DFT results

[r2SCAN] (111)-oriented antifluorite Li₂O surface, top layer Li, then O: surface energy = 0.66 J/m2